Computed values

| crystal | symmetry | theory | result |
|---|---|---|---|
| tetragonal VRuO4 | I41md, No. 109 | r²SCAN+U | unit cell volume (24 atoms) 244.1 Å³; volume per atom 10.17 Å³ |
| hexagonal GaIrTh | P-62m, No. 189 | r²SCAN | unit cell volume 185.0 Å³; number of atoms in the cell 9; volume per atom 20.55 Å³ |
| Ba2ZnSi2O7 | C2/c | r²SCAN0 | volume of the conventional unit cell 706.6 Å³; number of formula units Z 4; volume per atom 14.72 Å³ |
| trigonal InCo8Hf3 | P3m1, No. 156 | r²SCAN | unit cell volume (12 atoms) 163.9 Å³ |